Computed values

Q: What does HSE06 with independent particles, at long wavelengths give for copper scandium oxide (CuScO2) [P2/c] (wavelength: 193)?
A: The long-wave refractive index by independent particles on HSE06's bands is 2.09 and the long-wave birefringence by independent particles on HSE06's bands is 0.128.